cubic Sc2RuZn in Fm-3m by r2SCAN -> α²F-weighted log-average phonon energy from r2SCAN 16.8 meV, electron–phonon coupling constant times mean square phonon energy 118 meV²
rhombohedral Mo2CuBe3 in R-3m by r2SCAN -> α²F-weighted log-average phonon energy from r2SCAN 34.8 meV, clean-limit London penetration depth (r2SCAN) 48 nm, coherence length ξ of the defect-free superconductor calculated with the r2SCAN functional 765 nm, λep⟨(ħω)²⟩ with the r²SCAN functional 744 meV²
Ti2TcB2 in P4/mbm by r2SCAN -> α²F-weighted log-average phonon energy from r2SCAN 38.3 meV, λep⟨(ħω)²⟩ with the r²SCAN functional 405 meV²
tetragonal ordered PtHg0.5Cd0.5 in P4/mmm by r2SCAN -> α²F-weighted log-average phonon energy from r2SCAN 8.7 meV, electron–phonon coupling constant times mean square phonon energy 19 meV²
tetragonal Hf2IrSi2 in P4/mbm by r2SCAN -> α²F-weighted log-average phonon energy from r2SCAN 18.0 meV, λep⟨(ħω)²⟩ with the r²SCAN functional 222 meV²
Pd2AgH2 in P-3m1 by r2SCAN -> α²F-weighted log-average phonon energy from r2SCAN 22.7 meV, clean-limit London penetration depth (r2SCAN) 35 nm, coherence length ξ of the defect-free superconductor calculated with the r2SCAN functional 802 nm, spread of SC gap Δ(k) over the FS, r2SCAN 92 %, λep⟨(ħω)²⟩ with the r²SCAN functional 1795 meV²
cubic ScRuSb in F-43m by r2SCAN -> α²F-weighted log-average phonon energy from r2SCAN 12.7 meV, clean-limit London penetration depth (r2SCAN) 64 nm, coherence length ξ of the defect-free superconductor calculated with the r2SCAN functional 13 nm, spread of SC gap Δ(k) over the FS, r2SCAN 15 %, λep⟨(ħω)²⟩ with the r²SCAN functional 285 meV²